At the HSE06, as a correction to r2SCAN level, the (001) orthorhombic Ca2MoO4 surface in Pbca, No. 61 shows a surface electron affinity by HSE06 of 1.08 eV and a surface ionisation energy by HSE06 of 2.81 eV.